First-principles data

With r²SCAN, we obtain for Rh2MnPb (space group Fm-3m) an E_above_hull of 4 meV per atom, a cohesive energy (E_coh) of 4.52 eV/atom, a total DOS at the Fermi energy of 0.32 per eV per atom, a bare Sommerfeld coefficient of 3.00 mJ/(mol K²), a density of 12.1 g cm⁻³ and a formation energy with SOC of -0.267 eV/atom.